PtSe₂ (platinum diselenide) (P6₃/mmc) / SCAN (remark: doubtful: it includes the strain energy of another functional's geometry) / relative energy E_rel (reference: P21/c structure): 345.0 meV atom⁻¹